Computed values

InSb₂Se [C2/m], hole transport by r2SCAN+SOC (remark: The undoped crystal's own electrons and holes change the coefficient by 10 μV/K or more up to 10¹⁹ per cm³ at 300 K, up to 10²⁰ at 600 K and up to 10²⁰ at 900 K, and the second set's often at heavier doping and lower temperature too. Those values hang on the overlap, and on giving electrons and holes the same relaxation time. r2SCAN can close a real gap. HSE06 gives these bands a gap of 0.17 eV) -> highest power factor over relaxation time (300 K) 5.7 ×10¹⁰ W/(m K² s), highest power factor over relaxation time (600 K) 15 ×10¹⁰ W/(m K² s), highest power factor over relaxation time (900 K) 22 ×10¹⁰ W/(m K² s)